Simulation summary

Crystal	Symmetry	Method	Result
Al2CoF9	C2/m	r2SCAN+U	electron density of states mass 29 m_e; effective density of conduction states at 300 K 3.9e+21 per cm³; distance to the next conduction band of its spin 0.11 eV; hole mass 15 m_e; hole density of states mass 14 m_e; effective density of valence states at 300 K 1.4e+21 per cm³
TlInC2O6	C2/c	r²SCAN	electron density of states mass 3.3 m_e; effective density of conduction states at 300 K 1.5e+20 per cm³; distance to the next conduction band 0.04 eV; hole mass 7.0 m_e; hole density of states mass 13 m_e; effective density of valence states at 300 K 1.1e+21 per cm³
Au2ZnF12	C2/c	r²SCAN	electron density of states mass 9.0 m_e; effective density of conduction states at 300 K 6.8e+20 per cm³; distance to the next conduction band 0.01 eV; hole mass 9.2 m_e; hole density of states mass 16 m_e; effective density of valence states at 300 K 1.6e+21 per cm³
TlV2O13I3	Ima2	r²SCAN	electron density of states mass 4.0 m_e; effective density of conduction states at 300 K 2e+20 per cm³; distance to the next conduction band 0.02 eV; hole mass 2.0 m_e; hole density of states mass 4.1 m_e; effective density of valence states at 300 K 2.1e+20 per cm³
Re2SrO8	P-3m1	r2SCAN+rVV10	electron density of states mass 3.0 m_e; effective density of conduction states at 300 K 1.3e+20 per cm³; distance to the next conduction band 0.00 eV; hole mass 6.7 m_e; hole density of states mass 18 m_e; effective density of valence states at 300 K 1.9e+21 per cm³
beta-PrZnPO	R-3m	r²SCAN	electron density of states mass 2.4 m_e; effective density of conduction states at 300 K 9.5e+19 per cm³; distance to the next conduction band 0.35 eV; hole mass 0.50 m_e; hole density of states mass 1.3 m_e; effective density of valence states at 300 K 3.8e+19 per cm³
ordered Sr2Ge0.5Si0.5	R-3m	r²SCAN	electron density of states mass 1.4 m_e; effective density of conduction states at 300 K 4e+19 per cm³; distance to the next conduction band 1.31 eV; hole mass 1.7 m_e; hole density of states mass 5.5 m_e; effective density of valence states at 300 K 3.2e+20 per cm³
AuCuY2O4	P-6m2	r²SCAN	electron density of states mass 1.4 m_e; effective density of conduction states at 300 K 4e+19 per cm³; distance to the next conduction band 0.47 eV; hole mass 3.5 m_e; hole density of states mass 7.5 m_e; effective density of valence states at 300 K 5.2e+20 per cm³
CoVGe	F-43m	r²SCAN	electron density of states mass 1.2 m_e; effective density of conduction states at 300 K 3.2e+19 per cm³; distance to the next conduction band 0.27 eV; hole mass 1.5 m_e; hole density of states mass 6.4 m_e; effective density of valence states at 300 K 4.1e+20 per cm³
GaScS2	P63/mmc	r²SCAN	electron density of states mass 3.3 m_e; effective density of conduction states at 300 K 1.5e+20 per cm³; distance to the next conduction band 0.00 eV; hole mass 0.27 m_e; hole density of states mass 0.28 m_e; effective density of valence states at 300 K 3.8e+18 per cm³
ordered CuIn0.5Al0.5Se2	I-4	r²SCAN	electron density of states mass 0.11 m_e; effective density of conduction states at 300 K 9e+17 per cm³; distance to the next conduction band 1.49 eV; hole mass 1.0 m_e; hole density of states mass 2.3 m_e; effective density of valence states at 300 K 9e+19 per cm³
Sr2MnP3O11	P21/c	r2SCAN+U	electron density of states mass 2.5 m_e; effective density of conduction states at 300 K 9.7e+19 per cm³; distance to the next conduction band of its spin 0.00 eV; distance to the conduction bottom of the other spin 2.35 eV; hole mass 4.3 m_e; hole density of states mass 4.3 m_e
Ba3Ni6V2O24As4	P1	r2SCAN+U	electron density of states mass 14 m_e; effective density of conduction states at 300 K 1.3e+21 per cm³; distance to the next conduction band of its spin 0.05 eV; distance to the conduction bottom of the other spin 0.03 eV; hole mass 5.4 m_e; hole density of states mass 8.7 m_e
AgGaTeSe	I212121	r2SCAN+rVV10	electron density of states mass 0.095 m_e; effective density of conduction states at 300 K 7.3e+17 per cm³; distance to the next conduction band 1.60 eV; hole mass 0.58 m_e; hole density of states mass 0.80 m_e; effective density of valence states at 300 K 1.8e+19 per cm³
RbRuS2O8	C2/m	r²SCAN	electron density of states mass 20 m_e; effective density of conduction states at 300 K 2.3e+21 per cm³; distance to the next conduction band of its spin 1.20 eV; hole mass 8.4 m_e; hole density of states mass 8.5 m_e; effective density of valence states at 300 K 6.3e+20 per cm³
TiSrSi2O7	C2	r²SCAN	electron density of states mass 16 m_e; effective density of conduction states at 300 K 1.6e+21 per cm³; distance to the next conduction band 0.21 eV; hole mass 2.9 m_e; hole density of states mass 3.2 m_e; effective density of valence states at 300 K 1.5e+20 per cm³
Rb4PrHo3Se8	R-3m	r2SCAN+rVV10	electron density of states mass 1.2 m_e; effective density of conduction states at 300 K 3.3e+19 per cm³; distance to the next conduction band 0.00 eV; hole mass 0.71 m_e; hole density of states mass 1.4 m_e; effective density of valence states at 300 K 4.2e+19 per cm³
Sr2Sb2Se5	Ima2	r2SCAN+rVV10	electron density of states mass 0.33 m_e; effective density of conduction states at 300 K 4.7e+18 per cm³; distance to the next conduction band 0.32 eV; hole mass 0.13 m_e; hole density of states mass 0.13 m_e; effective density of valence states at 300 K 1.1e+18 per cm³
C12H16Br2CuN4O4	P21/c	r2SCAN+rVV10	electron density of states mass 16 m_e; effective density of conduction states at 300 K 1.7e+21 per cm³; distance to the next conduction band of its spin 0.00 eV; distance to the conduction bottom of the other spin 0.53 eV; hole density of states mass 12 m_e; effective density of valence states at 300 K 1.1e+21 per cm³
TiMn2CdO6	R3	r2SCAN+U	electron density of states mass 5.2 m_e; effective density of conduction states at 300 K 3e+20 per cm³; distance to the next conduction band of its spin 0.31 eV; distance to the conduction bottom of the other spin 1.13 eV; hole mass 1.3 m_e; hole density of states mass 3.5 m_e
NaSr3SbO6	R-3c	r²SCAN	electron density of states mass 0.41 m_e; effective density of conduction states at 300 K 6.6e+18 per cm³; distance to the next conduction band 1.51 eV; hole mass 3.0 m_e; hole density of states mass 5.8 m_e; effective density of valence states at 300 K 3.5e+20 per cm³
MgNi3P4O14	P21/c	r2SCAN+U	electron density of states mass 25 m_e; effective density of conduction states at 300 K 3.2e+21 per cm³; distance to the next conduction band of its spin 0.22 eV; hole mass 15 m_e; hole density of states mass 13 m_e; effective density of valence states at 300 K 1.2e+21 per cm³
VMnNaSe3	P21/m	r²SCAN	electron density of states mass 2.2 m_e; effective density of conduction states at 300 K 8.3e+19 per cm³; distance to the next conduction band of its spin 0.09 eV; hole mass 0.88 m_e; hole density of states mass 3.1 m_e; effective density of valence states at 300 K 1.4e+20 per cm³
PuFeBaO6	P-31c	r2SCAN+U	electron density of states mass 18 m_e; effective density of conduction states at 300 K 1.9e+21 per cm³; distance to the next conduction band of its spin 0.00 eV; distance to the conduction bottom of the other spin 0.15 eV; hole mass 3.8 m_e; hole density of states mass 4.3 m_e
C14H10FNO2	P21	r2SCAN+rVV10	electron density of states mass 6.6 m_e; effective density of conduction states at 300 K 4.2e+20 per cm³; distance to the next conduction band 0.00 eV; hole mass 3.7 m_e; hole density of states mass 6.5 m_e; effective density of valence states at 300 K 4.1e+20 per cm³
K2BaUTe4	P2/m	r2SCAN+rVV10	electron density of states mass 6.3 m_e; effective density of conduction states at 300 K 4e+20 per cm³; distance to the next conduction band of its spin 0.29 eV; hole mass 1.4 m_e; hole density of states mass 2.9 m_e; effective density of valence states at 300 K 1.3e+20 per cm³
ordered Sr0.5Ca0.5N	C2/m	r²SCAN	electron density of states mass 4.1 m_e; effective density of conduction states at 300 K 2.1e+20 per cm³; distance to the next conduction band of its spin 0.44 eV; hole mass 3.0 m_e; hole density of states mass 4.5 m_e; effective density of valence states at 300 K 2.4e+20 per cm³
CuSeO3	Pbca	r²SCAN	electron density of states mass 6.0 m_e; effective density of conduction states at 300 K 3.7e+20 per cm³; distance to the next conduction band of its spin 0.00 eV; hole mass 13 m_e; hole density of states mass 13 m_e; effective density of valence states at 300 K 1.2e+21 per cm³
BiCa2Na3O6	Fddd	r²SCAN	electron density of states mass 0.53 m_e; effective density of conduction states at 300 K 9.6e+18 per cm³; distance to the next conduction band 0.71 eV; hole mass 4.6 m_e; hole density of states mass 8.3 m_e; effective density of valence states at 300 K 6e+20 per cm³
VCaLi3N3	R-3	r²SCAN	electron density of states mass 15 m_e; effective density of conduction states at 300 K 1.5e+21 per cm³; distance to the next conduction band 0.00 eV; hole mass 28 m_e; hole density of states mass 27 m_e; effective density of valence states at 300 K 3.6e+21 per cm³
Ba3P2S8	P21/c	r2SCAN+rVV10	electron density of states mass 0.59 m_e; effective density of conduction states at 300 K 1.1e+19 per cm³; distance to the next conduction band 0.18 eV; hole mass 1.1 m_e; hole density of states mass 1.4 m_e; effective density of valence states at 300 K 4e+19 per cm³
K3BiHg2O6	C2/m	r²SCAN	electron density of states mass 0.62 m_e; effective density of conduction states at 300 K 1.2e+19 per cm³; distance to the next conduction band 2.37 eV; hole mass 2.8 m_e; hole density of states mass 4.7 m_e; effective density of valence states at 300 K 2.5e+20 per cm³